Within HSE, V2MnAgO7 (C2) is found to have a computed band gap of 1.84 eV.
Within r²SCAN, the (101) surface plane of TiAl3-type Ga3Nb (half a layer of Ga termination above Ga and Nb) is found to have a tensile surface stress averaged over directions of 1.8 N/m.
Within r2SCAN with HSE06 band edges, a nitrogen dopant on a selenium site in chalcopyrite InCuSe2 (I-42d) is found to have a transition level above valence band (0/-1) of 0.05 eV and a transition level below conduction band (0/-1) of 0.70 eV.
Within r²SCAN, GaZn2LiS4 (I-42m) is found to have a formation energy of -1.08 eV/atom.
CrMoO3 (R-3) was studied in r2SCAN+U, where its bulk over shear modulus equals 2.38, its longitudinal sound speed equals 7.44 km/s, its transverse sound speed equals 3.86 km/s, its mean sound speed equals 4.32 km/s, its Debye temperature equals 582 K and its minimum lattice thermal conductivity equals 1.7 W/(m K).
Ra2Cr2Ti4O13 (C2/m) was studied in r2SCAN+U, where its field gradient Vzz (Ra) equals 29.9 ×10²¹ V/m², its field gradient's asymmetry (Ra) equals 0.33, its field gradient Vzz (Cr) equals 1.21 ×10²¹ V/m², its field gradient's asymmetry (Cr) equals 0.57, its quadrupole coupling size (Cr) equals 4.41 MHz and its highest NQR line (Cr) equals 2.32 MHz.
Sm on In's site in Li2In2SiSe6 (Cc) (site 4a at 0.34 0.07 0.01) was studied in r2SCAN+rVV10 with HSE06 band edges, where its unpaired electrons outside 4f shells (charge +1) equals 1 and its unpaired electrons outside 4f shells (charge 0) equals 0.00.
Within r²SCAN, In4Zr2Sc3 (C2/m) is found to have an electrons per atom (filled shells, In 5p) of 2.4 and a band centre from the Fermi level (filled shells, In 5p) of -2.52 eV.
RuZrS (F-43m) was studied in GGA-PBEsol, where its lowest optical phonon at the zone centre (negative if imaginary) equals 216.3 cm⁻¹.
CaLiPO4 (Cmcm) was studied in r²SCAN, where its bulk modulus equals 91 GPa.
Within PET-MAD-S 1.6 (machine-learned potential), BaB2SnO6 (R-3) is found to have a volume of 12.9 Å³/atom.
Within r2SCAN+rVV10, C24H16Au2N8Pt (P-1) is found to have a mean Bader charge (Pt) of 0.85 e, a mean Bader charge (Au) of 0.25 e, a mean Bader charge (C) of 0.31 e, a mean Bader charge (N) of -1.33 e and a mean Bader charge (H) of 0.12 e.
Within r2SCAN+rVV10 shifted to the HSE06 gap, C8H8Cl4N4Pt (Cmce) is found to have a refractive index at 589 nm (along a) of 1.87, a refractive index at 589 nm (along b) of 2.09 and a refractive index at 589 nm (along c) of 2.06.
Within r2SCAN+rVV10, Ca2InBi4 (I4/mmm) is found to have a states at Fermi level with spin-orbit coupling of 0.41 per eV per atom.
Within r2SCAN+rVV10 shifted to the HSE06 gap, MoWTe4 (P-6m2) is found to have a computed onset above band gap of 0.21 eV, an onset of direct absorption at 10 per μm of 1.55 eV, a direct absorption at 589 nm of 28 per μm and an efficiency of an ideal solar cell 0.5 μm thick by direct absorption of 28.1 %.
Within r2SCAN+rVV10, ZrPbRb2Se4 (P2/m) is found to have an electron effective mass of 0.70 m_e.